Computed values

* TiVCu(110) surface (P4/nmm): DFT-r2SCAN surface energy per unit area 2.07 J m-2